First-principles data

* BaPtGe2Si (I4mm): HSE06 theoretical bandgap 0.00 eV
* RhV₃S₆ (P1̄): r2SCAN+U (remark: without LO-TO splitting) highest Γ-point phonon frequency 381 cm⁻¹
* SrPd₂S₃ (P4₁2₁2): r2SCAN shifted to the HSE06 gap static refractive index n(0) 2.75, ε_inf 7.55, index of refraction at 589 nm 3.23, optical birefringence (λ → ∞) 0.410, refractive-index anisotropy at 589 nm 0.841, lowest photon energy with direct absorption coefficient α_dir ≥ 1 μm⁻¹ 2.27 eV
* K₄U₃ZrS₈ (R3̄m): r2SCAN+rVV10 distance between the nearest zirconium and sulfur atoms 2.67 Å, distance between the nearest uranium and sulfur atoms 2.80 Å, distance between the nearest potassium and sulfur atoms 3.11 Å